Computed values

crystal & space group & system & theory & remark & calculated band gap [eV] & measured \\
\hline
Ba2HFI2 & P-4m2, tetragonal & superlattice, 1/1 stacking & WC & - & 3.5 & - \\
Ba2HfSi2O8 & P-3 & - & r2SCAN meta-GGA & - & 4.7 & - \\
CGe$_4$Sn$_3$ & P3m1 & at 3 GPa & DFT (PBEsol) & - & 0.0 & - \\
PbTi2O6 & C2/m & - & HSE06 hybrid DFT & - & 2.3 & - \\
La2ZnSe4 & P21/m & - & HSE06 hybrid DFT & - & 0.9 & La2ZnSe4 (phase not stated): band gap 1.86 eV \\
AsCaCuF & P4/nmm & - & DFT (PBEsol) & - & 0.0 & - \\
Ba7PbMn6O20 & Cm & - & r2SCAN meta-GGA & - & 2.2 & - \\
AsCu$_4$KS$_4$ & P2$_1$ & on the r2SCAN structure & r2SCAN with spin-orbit coupling & - & 1.4 & - \\
dolomite-type B$_2$BaO$_6$Ti & R-3 & - & mBJ & - & 3.5 & - \\
orthorhombic Ba$_2$O$_4$Si & - & - & B3LYP & - & 6.6 & - \\
C$_4$Nb$_2$Ti$_3$ & C2/m & - & r2SCAN meta-GGA & - & 0.0 & - \\
Cu$_2$SeSiTe$_2$ & Cmc2$_1$ & - & HSE06 hybrid DFT & - & 1.0 & - \\
O$_4$RhV & Pnc2 & - & HSE06 hybrid DFT & - & 1.3 & - \\
NiO$_{10}$Pa$_4$ & P-1 & - & HSE06 hybrid DFT & - & 0.3 & - \\
Al$_7$Ni$_3$Pt$_2$Rh$_2$ & P4/mmm & - & HSE06 hybrid DFT & - & 0.0 & - \\
Hg$_2$O$_3$Te & Pma2 & - & HSE06 hybrid DFT & - & 3.0 & - \\
CdO$_7$P$_2$Rb$_2$ & P2$_1$/c & - & HSE06 hybrid DFT & - & 5.4 & - \\
6H-ZnS & P63mc & - & HSE06@PBE & - & 3.4 & band gap 3.84 eV (6H) \\
SbScSr & I4/mmm & - & v2-sregTM & - & 0.0 & - \\
orthorhombic O$_5$TiY$_2$ & Pnma & - & DD-r2SCANH with spin-orbit coupling & - & 6.2 & - \\
(CH$_3$NH$_3$)$_2$ZnBr$_4$ & Cmce & - & HSE06+D3 & - & 4.0 & - \\
Al$_2$CuPt & Cmme & - & HSE06 hybrid DFT & - & 0.0 & - \\
S$_3$Zr & P2$_1$/m & - & HSE06+D3 & - & 2.0 & optical gap 2.17 eV (monoclinic, single crystal, optical transmission) \\
F$_4$KLa & P4/mmm & on the lattice of LaAgF4 & DD-r2SCANH & - & 12.3 & - \\
SrAg5 & F-43m & - & HSE06 hybrid DFT & - & 0.0 & - \\
O$_2$Si & I-42d & - & HSE06 hybrid DFT & - & 7.7 & O2Si (phase not stated): band gap 9.0 eV (indirect) \\
Al$_4$MgY & F-43m & - & OFR2 & - & 0.0 & - \\
Rb2SmTmO4 & P2/m & - & HSE06 hybrid DFT & 4f levels left out & 4.9 & - \\
cation-ordered rock-salt Li$_3$NbO$_4$ & - & - & r2SCAN meta-GGA & - & 4.5 & - \\
Au$_2$F$_{12}$Mg & P-4m2 & - & N12-SX & - & 3.8 & - \\
DyNaO$_2$ & I4$_1$/amd & - & HSE06 hybrid DFT & 4f levels left out & 5.7 & - \\
Au$_8$S$_{16}$Sc$_7$Y & R-3m & - & r2SCANh & - & 2.1 & - \\